formula & symmetry & method & shear modulus [GPa] & Young's modulus [GPa] & Poisson ratio & density [g/cm³] & hydrostatic bulk modulus [GPa] & universal anisotropy index & measured \\
\hline
Fe$_2$V$_4$O$_{13}$ (iron tetrapolyvanadate) & P2$_1$/c & r2SCAN+U & 29.6 & 71.4 & 0.20 & 3.09 & 36.8 & 1.0 & Fe2V4O13 (phase not stated): density = 3.12 g/cm³ (crystalline phase) \\
SrAg6Ga4 & P-6m2 & r²SCAN & 22.6 & 61.7 & 0.37 & 8.00 & 77.1 & 0.35 & - \\